Computed values

| Formula | Symmetry | Theory | Result |
|---|---|---|---|
| BaYLiTe3 | P21/m | hybrid DFT (HSE06) | volume of the unit cell 404.8 Å³; number of atoms in the cell 12 |
| N2OTiZn2 | No. 186 | DFT (r2SCAN) | unit-cell volume (Z = 6) 428.0 Å³ |